{"formula": "3C-CSi", "sg": "F-43m", "case": "Si interstitial (Si_i), in the growth that favours it most", "xc": "r2SCAN with HSE06 band edges", "remark": "further charges may be stable", "E_form at the VBM (q = +4) [eV]": 2.30, "E_form at the VBM (q = +3) [eV]": 3.61, "E_form at the VBM (q = +2) [eV]": 5.24, "E_form at the VBM (q = +1) [eV]": 7.40, "E_form at the VBM (q = 0) [eV]": 9.46}
{"formula": "FO2ScSn", "sg": "P4mm", "xc": "r2SCAN", "remark": "signs depend on the cell's orientation", "piezo coefficient d15 [pC/N]": 5.3, "piezo coefficient d31 [pC/N]": 13.9, "piezo coefficient d33 [pC/N]": -55.6}
{"formula": "LaY2Mg3", "sg": "P4/mmm", "xc": "r2SCAN", "imaginary part of the interband dielectric function at 0.5 eV": 42, "imaginary part of the interband dielectric function at 0.75 eV": 29, "imaginary part of the interband dielectric function at 1 eV": 28, "imaginary part of the interband dielectric function at 1.25 eV": 29, "imaginary part of the interband dielectric function at 1.5 eV": 23, "imaginary part of the interband dielectric function at 2 eV": 17}
{"formula": "AgGa2In2Mg5", "sg": "P4/mbm", "xc": "r2SCAN", "real part of the relative permittivity at 633 nm": -28, "ε2 at 633 nm": 20}
{"formula": "Ta5NbN6", "sg": "P-62m", "xc": "PET-OMat-S (machine-learned potential)", "volume [Å³/atom]": 11}
{"formula": "Pd3RhZn4", "sg": "P4/mmm", "xc": "PBEsol", "bulk modulus [GPa]": 177}
{"formula": "amorphous Ga0.1Ge0.115As0.24Se0.196S0.349", "xc": "HSE06", "remark": "a learned potential made the glass", "calculated electronic gap not counting tail states [eV]": 2.44}
{"formula": "hexagonal NbN (10-11) on columbite MgNb2O6 (100)", "xc": "r2SCAN+rVV10", "shortest interatomic distance across the interface [Å]": 1.90, "interfacial dipole [eV]": 0.906}
{"formula": "hexagonal NiSb (10-11)/monoclinic SrGa4O7 (110)", "xc": "r2SCAN+rVV10 with HSE06 band edges", "remark": "this method failed a lab check: a barrier's change between two metals on one substrate", "n-SBH [eV]": 0.91, "p-SBH [eV]": 3.47}
{"formula": "Cl4CuLiTl2", "sg": "Fddd", "xc": "r2SCAN+rVV10", "Cl NQCC (absolute value) [MHz]": 13.4, "highest Cl NQR frequency [MHz]": 6.79}
{"formula": "RbGdTe2", "sg": "R-3m", "xc": "r2SCAN", "electron band mass [mₑ]": 0.49}
{"formula": "CdMgSTe(11-20)", "sg": "R3m", "case": "10.8 Å film", "xc": "AM05", "calculated direct band gap [eV]": 1.622}
{"formula": "Fe2Ta3V", "sg": "P4/mmm", "xc": "r2SCAN + spin-orbit coupling", "orbital contribution to the Fe magnetic moment with spins oriented along the a axis [Bohr magnetons]": 0.031}
{"formula": "trigonal Se", "sg": "P3121", "case": "+3% shear strain between [11-20] and [0001]", "xc": "SCAN+rVV10", "remark": "doubtful: it relaxed to a cell whose proportions differ from the given one's by over 8%", "electron band mass [mₑ]": 0.21}
{"formula": "La3N4Th", "sg": "Cmmm", "xc": "r2SCAN", "plasma frequency ωp [eV]": 3.89, "vF,rms [×10⁵ m/s]": 7.12, "ρ0λ product [×10⁻¹⁶ Ω m²]": 23.2, "plasma frequency along the direction where it is lowest [eV]": 3.80, "maximum Drude plasma frequency [eV]": 3.96, "ρλ along the most favorable axis [×10⁻¹⁶ Ω m²]": 22.3}
{"formula": "cubic LaO3Ti", "sg": "Pm-3m", "case": "Ti(2p3/2) photoemission peak", "xc": "r2SCAN+U", "electron binding energy with the Fermi level taken as zero [eV]": 456.09}
{"formula": "AgP2Se6V(001)", "sg": "P1", "case": "terminated by 3 Se, with P beneath, from the bulk band edges", "xc": "r2SCAN+rVV10", "surface IP [eV]": 5.5}
{"formula": "O7Sr2Ta2", "sg": "Cmc21", "xc": "HSE06", "calculated minimum vertical gap between the valence and conduction bands [eV]": 4.49, "measured": "O7Sr2Ta2 (Cmcm): band gap = 4.6 eV (powder)"}
{"formula": "Ti (0001) coating on Hf-terminated SrHfO3 (010)", "xc": "r2SCAN+rVV10 with HSE06 band edges", "n-SBH [eV]": 1.64}
{"formula": "GeO5Pb3", "sg": "P21", "xc": "r2SCAN", "average Bader charge of Pb [e]": 1.33, "average Bader charge of Ge [e]": 2.42, "average Bader charge of O [e]": -1.28}
{"formula": "AgZn2Al", "sg": "R-3m", "xc": "r2SCAN", "crystal density [g/cm^3]": 7.12, "decomposition energy ΔEd (compound minus competing phases) [meV atom⁻¹]": 38, "cohesive energy [eV atom⁻¹]": 2.34, "DOS(EF) [per eV per atom]": 0.26}
{"formula": "NaO12P3SnTi", "sg": "R3c", "xc": "r2SCAN", "Ti NQCC (absolute value) [MHz]": 3.03, "highest Ti NQR frequency [MHz]": 0.650, "EFG tensor eigenvalue Vzz for Sn [×10²¹ V/m²]": 0.87, "tin electric field gradient (EFG) asymmetry parameter": 0.00, "EFG tensor eigenvalue Vzz for P [×10²¹ V/m²]": 0.82, "phosphorus electric field gradient (EFG) asymmetry parameter": 0.44}
{"formula": "CoO6RhY2", "sg": "P21/c", "xc": "r2SCAN+U", "DOS effective mass md* of the conduction band [mₑ]": 4.6, "NC (300 K) [per cm³]": 2.5e+20, "energy separation to the next conduction band [eV]": 0.00, "hole effective mass mh* [mₑ]": 3.7, "DOS effective mass m*_DOS (holes) [mₑ]": 8.5, "300 K effective density of valence-band states NV [per cm³]": 6.2e+20}
{"formula": "Al6PtRh5", "sg": "Cmmm", "xc": "PBEsol", "volume [Å³/atom]": 13}